Simulation summary

crystal & symmetry & method & result \\
\hline
rhombohedral CsICl$_6$ & R$\bar{3}$ & DFT (r2SCAN) & conventional cell volume (hexagonal axes) 754.3 Å³; number of atoms in the cell 24; volume per atom 31.43 Å³ \\
monoclinic YClI$_2$ & C2/m & HSE06+D3 & conventional cell volume (16 atoms) 674.6 Å³ \\